Simulation summary

Within r2SCAN+rVV10, Na2YUTe4 (P2/m) is found to have a total magnetic moment per atom of 0.38 μB per atom.
Pd3Se5Te (R3) was studied in hybrid DFT (HSE06) (remark: doubtful: it includes the strain energy of another functional's geometry), where its ΔHf equals -0.31 eV atom⁻¹.